{"formula": "In3MgO", "sg": "Pm-3m", "xc": "MACE-MPA-0 (machine-learned potential)", "cell volume V (Z = 1) [Å³]": 101.6}
{"formula": "ZnPd5Ti", "sg": "P4/mmm", "xc": "HSE06 hybrid DFT", "cell volume V [Å³]": 108.7, "number of formula units Z": 1}